Simulation summary

Compound  Symmetry  Theory  Absorption cross section per particle volume (C_abs/V) for a small sphere immersed in water, 400 to 700 nm [μm²/μm³]  Absorption cross section per particle volume (C_abs/V) for a small sphere immersed in water, 700 to 1350 nm [μm²/μm³]
MgZrCu₃  Cmcm  r2SCAN meta-GGA  16  3.6